Computed values

Compound	Space group	Functional	Result
monoclinic Ta5Al	#12	BEEF-vdW	cell volume V (12 atoms) 216.3 Å³; volume per atom 18.03 Å³
monoclinic Sr3Ni8B8	#12	DFT (r2SCAN)	cell volume V (Z = 2) 513.4 Å³
rhombohedral Tb2PtAl6Si4	#166	DFT (r2SCAN)	cell volume V (hexagonal axes) 757.4 Å³; number of atoms in the cell 39
cubic columbium	#227	AM05	cell volume V (24 atoms) 443.0 Å³
trigonal ordered HfS0.5Te1.5	#164	r2SCAN+rVV10	cell volume V 350.8 Å³; number of atoms in the cell 12
monoclinic nickel(III) fluoride	#15	r2SCAN+U	cell volume V (Z = 4) 170.6 Å³
hexagonal Sb2Si3O9	#176	r2SCAN+rVV10	cell volume V 374.9 Å³; number of atoms in the cell 28; volume per atom 13.39 Å³
Sr4Sn2TeSe5	C2/m	MACE-MPA-0 (machine-learned potential)	cell volume V 758.1 Å³; number of formula units Z 2